Calculated properties

| compound | space group | method | result |
|---|---|---|---|
| AlGaN2 | #164 | HSE06+BSE | reflectance at 589 nm 17.98 %; refractive index at 589 nm 2.472 |
| TaAu2Pd | Pmmn | PBEsol | reflectance at 589 nm 49.24 %; extinction coefficient at 589 nm 2.527; refractive index at 193 nm 1.506; extinction coefficient at 193 nm 2.241 |